| formula | space group | functional | result |
|---|---|---|---|
| LaY3Ni4O10 | #6 | PET-MAD-S 1.6 (machine-learned potential) | unit cell volume (Z = 1) 213.3 Å³; volume per atom 11.85 Å³ |
| Pt12In3Sn | #123 | r2SCAN | cell volume V (16 atoms) 259.2 Å³ |